Calculations on hexagonal ZrS (space group P63/mmc) with DFT-r2SCAN yield a rigidity modulus of 78.5 GPa, a Young's modulus (Y) of 200 GPa, a Poisson ratio of 0.27, a D_calc of 5.78 g/cm3, a K of 145 GPa and a universal elastic anisotropy (A_U) of 2.5.
With r2SCAN+rVV10, we obtain for hexagonal VCs6P4 (space group P63mc) a vanadium 3d density of states at the Fermi energy per eV per vanadium atom of 0.041 and a phosphorus 3p density of states at the Fermi energy per eV per phosphorus atom of 1.39.
Calculations on monoclinic Al3Cu2Ba2 (space group C2/m) with DFT-r2SCAN yield a barium 5d density of states at the Fermi energy per eV per barium atom of 0.73, a copper 3d density of states at the Fermi energy per eV per copper atom of 0.079 and an aluminum 3p density of states at the Fermi energy per eV per aluminum atom of 0.33.
Calculations on orthorhombic IrRhNiHf (space group Pmmm) with DFT-r2SCAN yield a total magnetic moment per atom of 0.1 Bohr magnetons per atom.
Calculations on Be (space group Im-3m) with DFT-r2SCAN yield a Re(ε) at 633 nm of 0.22 and an imaginary part of the relative permittivity at 633 nm of 10.
With DFT (LDA), we obtain for GeSbTe3 (space group R3m) (+4.5% biaxial strain in the (0001) plane, other dimensions held) a DOS within ~0.2 eV of E_F of 0.722 states/eV per atom.
With DFT-r2SCAN, we obtain for cubic SnRh3H (space group Pm-3m) an absorption cross section per unit volume of a small sphere in water from 400 to 700 nm of 11 μm²/μm³ and an absorption cross section per unit volume of a small sphere in water from 700 to 1350 nm of 3.4 μm²/μm³.
With GW (G₀W₀@r2SCAN), we obtain for monoclinic Nb12Bi3SbO36 (space group Cm) (start: r²SCAN) a theoretical energy band gap of 3.6 eV.
With DFT-r2SCAN, we obtain for cubic Cd3KCs4F12 (space group Im-3m) a Drude plasma frequency of 0.75 eV, a Fermi velocity v_F (rms) of 1.14 ×10⁵ m/s, a resistivity–mean free path product (ρλ) of 109 ×10⁻¹⁶ Ω m² and a current spin polarization of -100 %.
Calculations on monoclinic C10H14 (space group P21/c) with r2SCAN + SOC yield a spin splitting of the valence band of 0.00 meV, a linear spin-splitting coefficient for holes of 0.00 eV Å, a conduction-electron spin splitting of 0.00 meV and a conduction-band spin-splitting coefficient α of 0.00 eV Å.
Calculations on monoclinic Ca6As2PN (space group P21/c) with r2SCAN+rVV10 yield a Ca–N nearest-neighbor distance of 2.44 Å, a Ca–P nearest-neighbor distance of 2.75 Å and a Ca–As nearest-neighbor distance of 2.95 Å.
Calculations on orthorhombic AgCeSi2 (space group Cmcm) with DFT-r2SCAN yield a (ρλ)_max (worst transport axis) of 37.1 ×10⁻¹⁶ Ω m².
With WC, we obtain for CuAu-ordered Ga2PAs (space group P-4m2) (biaxially strained by +2% in the (001) plane) a strain energy per atom of 6.481 meV per atom and an average in-plane stress (tensile positive) of 2.329 GPa.
Calculations on tetragonal Al2Ca2SiO7 (space group P-421m) with DFT-r2SCAN yield a dimensionless Fröhlich coupling strength for electrons of 2.43, an electron polaron binding energy of 163 meV, an electron polaron effective mass of 0.76 m0, a dimensionless Fröhlich hole–phonon coupling constant of 7.66 and a mean longitudinal optical phonon energy of 65 meV.
With DFT-r2SCAN, we obtain for hexagonal Laves phase Os2La a mean Bader atomic volume of lanthanum of 18.5 Å3 and a mean Bader atomic volume of osmium of 19.5 Å3.
Calculations on hexagonal InAuO2 (space group P63/mmc) with Boltzmann equation in the hybrid HSE06 yield a proportion of lattice thermal conductivity due to interband phonon tunnelling at 300 K (Boltzmann transport, HSE06) of 0.52 %, a max-to-min anisotropy ratio of the phonon thermal conductivity at 300 K from HSE06 BTE calculations of 2.06, a LTC in the most thermally resistive direction at 300 K from the phonon Boltzmann equation at the HSE06 level of 20.27 W/mK, a HSE06-BTE average phonon linewidth normalized by frequency at 300 K of 1.10 % and a Tr(κ_ph)/3 at 300 K at the HSE06 level of 27.5 W/mK.
With r2SCAN shifted to the HSE06 gap, we obtain for SrTiV2O8 (space group P-3m1) a refractive index perpendicular to the c axis at 589 nm of 2.13 and a n_c(589 nm) of 2.18.
With r2SCAN+U, we obtain for Fe15Ge8O36 (space group P-1) a Ge–O nearest-neighbor distance of 1.74 Å and a Fe–O nearest-neighbor distance of 1.88 Å.
With DFT-PBEsol, we obtain for tetragonal Ga3PdIr2 (space group P4/mmm) a bulk modulus B of 208 GPa.
With r2SCAN+U, we obtain for FePtSbO6 (space group P-31c) (at 600 K) a third-order anharmonic force in classically sampled thermal configurations as a percent of the harmonic force of 17, a percentage contribution of four-phonon processes to the scattering of heat-carrying phonons of 7 and a 100 × κ_C/(κ_P + κ_C) of 10.
Calculations on rhombohedral PaTmPb2S6 (space group R3) with DFT-HSE06 (remark: 4f levels left out) yield a theoretical E_g (direct) of 2.84 eV, a theoretical SOC-corrected band gap of 2.32 eV and a theoretical minimum vertical band gap in the presence of SOC of 2.58 eV.
With PET-OMat-S (machine-learned potential), we obtain for monoclinic Al5Ru3 (space group C2/m) a formation energy from the elements of -0.6 eV/atom.
Calculations on trigonal VBr2 (space group P-3m1) with r2SCAN+U+rVV10 yield a formation energy from the elements of -1.2 eV/atom. Experimentally, VBr2 (P-3m1) has a formation enthalpy of -87.3 kcal/mol, or -1.26 eV/atom (298 K).
With r2SCAN+U, we obtain for triclinic Mo6O11 (space group P-1) a total magnetic moment per atom of 0.0 Bohr magnetons per atom.
Calculations on trigonal CuAuSc2Ge2 (space group P3m1) with vdW-DF3-opt2 yield a DOS within ~0.2 eV of E_F of 0.245 states/eV per atom.
With SCAN+rVV10, we obtain for NaAuC2 (space group P4/mmm) (-1% biaxial strain in the (001) plane) a cell volume per atom of 17 Å^3/atom.
With DFT-r2SCAN, we obtain for the tetragonal RbN3 (110) surface (space group P4/mmm) an E_vac − E_VBM of 4.7 eV.
With r2SCAN shifted to the HSE06 gap, we obtain for Cs2Rb3OsO6 (space group C2/m) a n (λ = 589 nm, E at 33° to c) of 1.70, a 589 nm refractive index along an indicatrix axis inclined at 42° to b of 1.90 and a principal refractive index at 589 nm (50° from a) of 2.00.
With DFT-PBEsol, we obtain for tetragonal Ga2CuTa (space group P4/mmm) a theoretical energy band gap of 0.0 eV.
Calculations on monoclinic In3Co2Y2 (space group C2/m) with DFT-r2SCAN yield a slope of ln(magnetic moment) vs. ln(volume) of 1.24 and a K of 73.1 GPa.
Calculations on rhombohedral P (space group R-3m) (uniaxial strain ∥ [0001]: +2.4%, transverse dimensions constant) with DFT (LDA) yield a theoretical energy band gap of 1.3 eV. In the lab, unstrained P (black phosphorus) shows a band gap of 0.3 eV (layered).
Calculations on tetragonal W7Ta (space group P4/mmm) (biaxially strained by +2% in the (100) plane) with DFT-PBEsol yield a theoretical energy band gap of 0.0 eV.